- BaLa8Co4 in I4/m: r2SCAN net moment per formula unit 0.00 μB
- SrMg₃Ga₂ in C2/m: r2SCAN net moment per formula unit 0.00 μB
- CeAu2ZnGe in I4mm: r2SCAN net moment per formula unit 0.00 μB
- La₅Cu₁₉P₁₂ in P-62m: r2SCAN net magnetic moment 0.00 μB/formula unit
- Y₂CrPt₃Si₄ in P-4m2: r2SCAN+rVV10 (remark: other calculations of this phase find no net moment) magnetic moment per formula unit 2.71 μB
- Na₃CoNiO₄ in Cmcm: r2SCAN (remark: another spin order may be lower) total spin moment per formula unit 2.00 μB
- CaO₂ in I4/mcm: r2SCAN+rVV10 magnetic moment 0.00 μB per formula unit
- VOI in P2/c: PBEsol+SOC total spin moment 0.00 μB/formula unit
- Rb₂NiBr₅ in I4mm: PBEsol magnetic moment 1.00 μB per formula unit
- KFeF₄ in Pmm2: PBE total magnetic moment 1.65 μB/formula unit
- CaRuGe in Pnma: r2SCAN magnetic moment 0.00 μB per formula unit
- LaGaTe₃ in Pnma: r2SCAN+rVV10 magnetic moment 0.00 μB per formula unit
- HgTaF₇ in Cmcm: r2SCAN total magnetic moment 0.00 μB per formula unit
- Ta₅N₃ in P2₁: r2SCAN total spin moment per formula unit 0.00 μB
- BaRhSiO6 in P312: LDA net moment 0.00 μB per formula unit
- SrPbCu₂O₄ in I4mm: r2SCAN net moment per formula unit 0.00 μB
- CoSiO₃ in Pmma: PBEsol (remark: another spin order may be lower) magnetic moment 3.0 μB per formula unit
- ZrRhP in Pnma: r2SCAN total spin moment 0.00 μB per formula unit
- Ba3InFeO6 in R-3c: PBE+U net magnetic moment per formula unit 0.00 μB
- Al2MoO6 in R3: r2SCAN net magnetic moment 0.00 μB per formula unit
- Ta₂Si₂C₃P₂ in P-3m1: r2SCAN+rVV10 total magnetic moment 0.00 μB per formula unit
- Co4(CN2)N3 in P-4m2: r2SCAN magnetic moment 0.00 μB per formula unit
- YFe₄Si₂ in P4₂/mnm: LDA (remark: another spin order may be lower) net magnetic moment per formula unit 3.70 μB
- YMoO₃ in Pnma: HSE12s (remark: not the ground state) magnetic moment 3.0 μB per formula unit
- ZrAl₂Mn₃ in P4/mmm: LDA (remark: doubtful: it relaxed to a cell whose proportions differ from the given one's by over 8%; another spin order may be lower) total magnetic moment per formula unit 4.26 μB
- NaAu₃Hf₃O₈ in R-3m: r2SCAN magnetic moment 0.00 μB/formula unit
- Sn2SeS in P4/mmm: r2SCAN+rVV10 magnetic moment 0.00 μB/formula unit
- LaCuZnAs₂ in P3m1: r2SCAN magnetic moment 0.00 μB/formula unit
- MnTa3V8N6 in Cm: r2SCAN magnetic moment per formula unit 0.00 μB
- Y₂SeS₂ in Immm: r2SCAN net magnetic moment 0.00 μB per formula unit
- CsKZrF6 in P3m1: r2SCAN total spin moment 0.00 μB/formula unit
- Ti₄Cu₅Ag in Cmmm: r2SCAN+D3(BJ)-ATM (remark: another spin order may be lower) total magnetic moment per formula unit 2.93 μB